We ran r2SCAN on CaInAlS4 [Cmcm] and found that its mean on site force constant (Ca) is 88 N/m, its mean on site force constant (In) is 159 N/m, its mean on site force constant (Al) is 200 N/m and its mean on site force constant (S) is 130 N/m.

We ran r2SCAN on double perovskite NaPr$_{2}$IrO$_{6}$ and found that its mean on site force constant (Na) is 102 N/m, its mean on site force constant (Pr) is 180 N/m, its mean on site force constant (Ir) is 681 N/m and its mean on site force constant (O) is 180 N/m.

We ran r2SCAN on lead aluminate (PbAl$_{2}$O$_{4}$) [Ama2, no. 40] and found that its mean on site force constant (Pb) is 120 N/m, its mean on site force constant (Al) is 453 N/m and its mean on site force constant (O) is 266 N/m.

We ran r2SCAN+rVV10 on CoGeTe$_{3}$ [R$\bar{3}$, no. 148] and found that its mean on site force constant (Co) is 167 N/m, its mean on site force constant (Ge) is 179 N/m and its mean on site force constant (Te) is 121 N/m.

We ran r2SCAN+rVV10 on Cd2TeSe [P-4m2] and found that its mean on site force constant (Cd) is 81 N/m, its mean on site force constant (Te) is 113 N/m and its mean on site force constant (Se) is 108 N/m.

We ran r2SCAN+rVV10 on BaCa$_{2}$P$_{2}$ [P$\bar{3}$m1, no. 164] and found that its mean on site force constant (Ba) is 57 N/m, its mean on site force constant (Ca) is 85 N/m and its mean on site force constant (P) is 84 N/m.

We ran r2SCAN on Yb$_{2}$Sn [P6$_{3}$/mmc, no. 194] and found that its mean on site force constant (Yb) is 65 N/m and its mean on site force constant (Sn) is 79 N/m.

When Cu$_{2}$MnSnTe$_{3}$S [Cm, no. 8] is calculated with r2SCAN+rVV10, the mean on site force constant (Cu) is 65 N/m, the mean on site force constant (Mn) is 92 N/m, the mean on site force constant (Sn) is 151 N/m, the mean on site force constant (Te) is 117 N/m and the mean on site force constant (S) is 131 N/m.